According to HSE06 hybrid DFT, rhombohedral Na3CdF6 in R3, rhombohedral (remark: without LO-TO splitting) has a highest optical phonon frequency at Γ of 391 cm-1.
At the EAM (force field) level, orthorhombic PtAgCu2 in Pmm2, orthorhombic (remark: without LO-TO splitting) shows a highest optical phonon frequency at Γ of 238 cm-1.
According to r2SCAN meta-GGA, tetragonal BaCaTi2N4 in P4mm, tetragonal (remark: without LO-TO splitting) has a highest optical phonon frequency at Γ of 816 cm-1.
According to GGA-PBEsol, rhombohedral HfCuNi3Zn in R3m, rhombohedral (remark: without LO-TO splitting) has a highest optical phonon frequency at Γ of 395 cm-1.
According to r2SCAN meta-GGA, monoclinic InRuO4 in P2/c, monoclinic (remark: without LO-TO splitting) has a highest optical phonon frequency at Γ of 761 cm-1.
According to r2SCAN meta-GGA, Ag2InAlSe4 in I-4 (remark: without LO-TO splitting) has a highest optical phonon frequency at Γ of 346 cm-1.
At the HSE06 hybrid DFT level, trigonal Ca2SF2 in P-3m1, trigonal ([0001], [1-100] shear strain component = +1.5%) (remark: without LO-TO splitting) shows a highest optical phonon frequency at Γ of 331 cm-1.
According to r2SCAN meta-GGA, monoclinic Sc2(SeO3)(SeO4)(TeO3) in P2_1/c, monoclinic (remark: without LO-TO splitting) has a highest optical phonon frequency at Γ of 926 cm-1.